Ni6TiV (P-6m2, hexagonal); r²SCAN; magnetic transition temperature from mean-field theory (MFT): 136 K; T_CW: 136 K; bandwidth of spin-wave excitations: 108 meV